Calculated properties

r2SCAN meta-GGA predicts that P1 Sb1 Ti2 (No. 160) has a permittivity at 633 nm (ε1) of 3.4 and a permittivity at 633 nm (ε2) of 18.

r2SCAN meta-GGA predicts that intermetallic YGa$_4$ (No. 11) has an electrons per atom (filled shells, Y 4d) of 2.1, a band centre from the Fermi level (filled shells, Y 4d) of -2.28 eV, an electrons per atom (filled shells, Ga 4s) of 1.0, a band centre from the Fermi level (filled shells, Ga 4s) of -7.03 eV, an electrons per atom (filled shells, Ga 4p) of 2.2 and a band centre from the Fermi level (filled shells, Ga 4p) of -3.59 eV.